{"formula": "Eu1 Pb1", "sg": "#123", "xc": "r²SCAN", "largest on-site spin moment (sphere-integrated) [Bohr magnetons]": 6.97}
{"formula": "YMg5Pd2", "sg": "Immm", "xc": "r²SCAN", "free-carrier plasma energy without interband screening [eV]": 5.40, "minimum unscreened plasma energy over polarizations [eV]": 5.09, "lowest plasmon energy ħω_pl [eV]": 10.28, "negative of the ratio of the real to the imaginary part of the permittivity at 633 nm": 1.5, "αs (opaque sample) [%]": 23, "VLT (10 nm film) [%]": 38}
{"formula": "C17H13CuN3O6", "sg": "#5", "xc": "r²SCAN+rVV10 shifted to the HSE06 gap", "refractive index at 34° from [001] at a wavelength of 589 nm": 1.64, "refractive index for 589 nm light polarised at an angle of 46° to the a-axis": 1.85, "refractive index at 589 nm for light polarized along b": 1.92}
{"formula": "Ga2 Ir2 Y3", "sg": "#57", "xc": "r²SCAN", "intraband plasma frequency [eV]": 2.29, "rms band velocity at the Fermi level [×10⁵ m/s]": 2.83, "ρλ [×10⁻¹⁶ Ω m²]": 29.4, "minimum plasma frequency [eV]": 1.79, "maximum plasma frequency [eV]": 2.97, "ρλ along the most favorable axis [×10⁻¹⁶ Ω m²]": 19.8}
{"formula": "Ca1 Ga2 O4", "sg": "#33", "xc": "r²SCAN", "bulk elastic modulus [GPa]": 88}
{"formula": "Pb5 Se6 Zn1", "sg": "#12", "xc": "r²SCAN", "hole effective mass (harmonic mean over directions) [m_0]": 0.348}
{"formula": "In2 Nb1 O8 Ta1", "sg": "#3", "xc": "PBEsol", "conduction-band effective mass [m_0]": 1.14}
{"formula": "C28H28N2O4", "sg": "#2", "xc": "r²SCAN+rVV10", "V/N [Å³/atom]": 8.7}
{"formula": "Al0.9375Ga0.0625As/In0.375Ga0.625As0.3125P0.6875 on GaAs(001)", "xc": "HSE06 with spin–orbit coupling", "ΔEc (second layer relative to the first layer) [eV]": -0.101, "ΔEv (first layer relative to the second layer) [eV]": -0.256, "calculated energy gap of the first layer [eV]": 1.968, "calculated energy gap of the second layer [eV]": 1.611}
{"formula": "O9 V4", "sg": "#12", "xc": "r²SCAN+U+rVV10", "remark": "the magnetic order is undecided", "net magnetization [μB per atom]": 0.15}
{"formula": "Ga2 Pd1 Ru1", "sg": "#123", "xc": "PBEsol", "remark": "without LO-TO splitting", "highest optical phonon frequency at Γ [cm-1]": 241}
{"formula": "PtSi in contact with c-BN(110)", "xc": "r²SCAN", "specific interfacial energy [J/m2]": 3.10}
{"formula": "Hf2 Mg1 O5", "sg": "#63", "case": "Mg vacancy", "xc": "r²SCAN with HSE06 band edges", "emission linewidth at room temperature for electron capture by the -1 charge state [eV]": 0.79}
{"formula": "N1 O1 Zr3", "sg": "#148", "xc": "PBEsol", "average DOS within approximately ±0.2 eV of the Fermi level [states/eV per atom]": 0.491, "isotropic shear modulus μ (Hill approximation) [GPa]": 114.3, "Hill-averaged Young's modulus [GPa]": 288.2, "stiffness matrix element C11 [GPa]": 359.3, "stiffness matrix element C12 [GPa]": 107.8, "stiffness matrix element C13 [GPa]": 133.1}
{"formula": "Ag2 Mg1 Mn1 O4", "sg": "#10", "case": "at 300 kelvin", "xc": "r²SCAN+U", "100 × F_cubic/F_harmonic at classical thermal displacements": 16, "100 × τ_4ph⁻¹/τ_total⁻¹ for heat-carrying modes": 18, "wave-like tunneling share of κL in percent": 1}
{"formula": "Mn1 Pd11", "sg": "#71", "xc": "r²SCAN", "volume dependence of the magnetic moment, ∂ln m/∂ln V": 0.43, "incompressibility K [GPa]": 176}
{"formula": "Fe1 Ga1 O4", "sg": "#109", "xc": "CHGNet 0.3.0 (machine-learned potential)", "min. optical phonon freq. at Γ (imag. as negative) [cm-1]": 96.07}
{"formula": "CaSnS2", "sg": "P21/c", "xc": "r²SCAN shifted to the HSE06 gap", "calculated onset–gap separation (E_onset − E_gap) [eV]": 0.16, "energy at which direct absorption first reaches 10 per micrometre [eV]": 1.87, "direct absorption coefficient at 589 nm [per μm]": 15, "η_max of an ideal 0.5 μm thick solar cell (direct transitions only) [%]": 27.6}
{"formula": "La2 Pu1 Se4 Th1", "sg": "#10", "xc": "r²SCAN+rVV10", "net magnetization [μB per atom]": 0.00}
{"formula": "Ba2 Ge1 O10 Si3", "sg": "#4", "case": "at 300 kelvin", "xc": "r²SCAN", "lattice thermal conductivity [W/m·K]": 1.4, "isotopically pure lattice thermal conductivity [W/m·K]": 1.4, "κ_lat (grain size 100 nm) [W/m·K]": 1.2, "thermal diffusivity due to phonons [mm²/s]": 0.77, "constant-volume heat capacity [MJ/(m³ K)]": 1.84, "specific-heat-weighted anharmonic phonon linewidth in percent of frequency": 3.9}
{"formula": "Bi1 F3 N2", "sg": "#11", "xc": "r²SCAN+rVV10", "density of states effective mass of holes [m_0]": 8.3, "NV (300 K) [cm⁻³]": 5.9e+20, "splitting of the top two valence bands [eV]": 0.00}
{"formula": "S2 Sb1", "sg": "#4", "xc": "r²SCAN+rVV10", "G-modulus [GPa]": 16.7, "Young modulus [GPa]": 39.1, "negative ratio of transverse to axial strain": 0.17, "mass per unit volume [g/cm3]": 4.28, "incompressibility K [GPa]": 19.4, "A^U": 0.51}
{"formula": "Cs2 F6 Tl1 V1", "sg": "#166", "xc": "r²SCAN+U", "asymptotic Curie temperature [K]": -0.17}
{"formula": "Ag5 Al2 Zn1", "sg": "#55", "xc": "r²SCAN", "Ag 4d electron count per atom (filled states)": 9.8, "DOS-weighted average of E − EF over occupied Ag 4d states [eV]": -5.57, "Zn 3d electron count per atom (filled states)": 10, "DOS-weighted average of E − EF over occupied Zn 3d states [eV]": -7.98, "Al 3p electron count per atom (filled states)": 2.7, "DOS-weighted average of E − EF over occupied Al 3p states [eV]": -3.64}
{"formula": "HgCdTe2", "sg": "R3m", "xc": "HSE06+D3", "net magnetization [μB per atom]": 0.00}
{"formula": "AgCuCdSiSe4", "sg": "I-4", "case": "Ag vacancy", "xc": "HSE06", "(0/-) CTL above the VBM [eV]": 0.07, "(0/-) CTL below the CBM [eV]": 1.30}
{"formula": "Nb1 Ni2 Se3", "sg": "#11", "xc": "r²SCAN+rVV10", "C_abs/V of a small sphere in water (400–700 nm) [μm²/μm³]": 11, "C_abs/V of a small sphere in water (700–1350 nm) [μm²/μm³]": 5.1}
{"formula": "Hf1 O4 Ti1", "sg": "#2", "case": "F replacing O, site multiplicity 2, Wyckoff letter i, coordinates 0.22, 0.08, 0.88", "xc": "HSE06", "free-to-bound emission linewidth at room temperature (hole capture in charge state 0) [eV]": 0.67}
{"formula": "B1 C1 Mo2", "sg": "#63", "xc": "r²SCAN", "remark": "Its bands change steeply within kT of the Fermi level, as in a semimetal, so the values depend strongly on where the functional puts the bands' edges", "ωp (E ∥ a) [eV]": 5.6, "plasma frequency along the b axis [eV]": 3.2, "plasma frequency ωp along c [eV]": 5.5}
{"formula": "Ag1 Cu1", "sg": "#129", "xc": "PBEsol", "average DOS within approximately ±0.2 eV of the Fermi level [states/eV per atom]": 0.279, "isotropically averaged Drude plasma energy [eV]": 8.497, "ωp (basal plane) [eV]": 8.716, "free-carrier plasma energy in the c direction [eV]": 8.040, "directionally averaged resistivity–mean free path product [10⁻¹⁶ Ω m²]": 8.090, "in-plane ρλ product [10⁻¹⁶ Ω m²]": 7.568}
{"formula": "Al2 S4 Zn1", "sg": "#82", "xc": "r²SCAN", "ω_max [cm-1]": 503, "maximum longitudinal phonon frequency at the Gamma point [cm-1]": 503, "average phonon frequency [cm-1]": 268, "θD (from mean phonon frequency) [K]": 515, "max. phononic bandgap width [cm-1]": 49, "ZPE [meV atom⁻¹]": 49.9}
{"formula": "amorphous Hf46Al26La15Zr13 oxynitride with 34% N", "xc": "r²SCAN+rVV10", "remark": "a learned potential made the glass", "dens. [g/cm3]": 7.17}